crystal, symmetry, functional, result
PtCoFe, P63/mmc, DFT-LDA, magnetic moment 4.79 μB/formula unit
SnAlFe6, P4/mmm, r2SCAN meta-GGA, magnetic moment 15.2 μB per formula unit
HgAgSBr, Pmc21, r2SCAN+rVV10, net moment 0.00 μB/formula unit
PtTh2Cl2, P-3m1, r2SCAN+rVV10, net moment per formula unit 0.00 μB